Computed values

r2SCAN+rVV10 gives trigonal LiCdVF6 [#163] a ρ of 4.41 g cm⁻³, a decomposition energy (negative if stable) of 7 meV atom⁻¹ and a cohesive energy of the solid of 4.49 eV per atom.
r2SCAN+rVV10 predicts that orthorhombic diamminenickel(II) iodide [#44] has a ρ of 3.31 g cm⁻³, a decomposition energy (negative if stable) of 47 meV atom⁻¹ and a cohesive energy of the solid of 3.27 eV per atom.